r²SCAN+rVV10 run on orthorhombic potassium lithium indium arsenide (K2LiInAs2) (Cmce) finished: vibrational free energy (50 K) = 27 meV/atom, vibrational free energy (100 K) = 23 meV/atom, vibrational free energy (200 K) = 1 meV/atom, vibrational free energy (298 K) = -32 meV/atom, vibrational free energy (600 K) = -177 meV/atom, vibrational free energy (1000 K) = -428 meV/atom
r2SCAN run on K2LiVO4 (C2/m) finished: vibrational free energy (50 K) = 62 meV/atom, vibrational free energy (100 K) = 60 meV/atom, vibrational free energy (200 K) = 47 meV/atom, vibrational free energy (298 K) = 26 meV/atom, vibrational free energy (600 K) = -75 meV/atom, vibrational free energy (1000 K) = -264 meV/atom
r2SCAN run on monoclinic AsNSr2Zn (P21/m) finished: vibrational free energy (50 K) = 34 meV/atom, vibrational free energy (100 K) = 30 meV/atom, vibrational free energy (200 K) = 11 meV/atom, vibrational free energy (298 K) = -19 meV/atom, vibrational free energy (600 K) = -152 meV/atom, vibrational free energy (1000 K) = -388 meV/atom
r2SCAN run on triclinic CuHo2O14S2Te2 (P-1) finished: vibrational free energy (50 K) = 79 meV/atom, vibrational free energy (100 K) = 77 meV/atom, vibrational free energy (200 K) = 67 meV/atom, vibrational free energy (298 K) = 50 meV/atom, vibrational free energy (600 K) = -37 meV/atom, vibrational free energy (1000 K) = -204 meV/atom